Computed values

Within r2SCAN, ScCoNiP2 in I-4m2, No. 119 is found to have a unit cell volume (Z = 2) of 127.8 Å³.
Ga5InAs6 in P3m1, No. 156 was studied in GFN1-xTB (tight binding), where its unit cell volume (Z = 1) equals 291.0 Å³.